HoAu2In (#225) by r2SCAN (remark: 4f levels left out) → theoretical band gap 0.00 eV
VCo15Ni4 (P4/mmm) by r2SCAN → resistivity times mean free path along worst axis 15.9 ×10⁻¹⁶ Ω m², spin polarisation of current 26 %